Within r2SCANh, Ti2Sn2TeS3Se4 (P1) (remark: doubtful: it includes the strain energy of another functional's geometry) is found to have a TiSnS2Se2–TiSnTe2Se2 mixing energy (C2 endmembers as reference) of 4.202 meV/atom.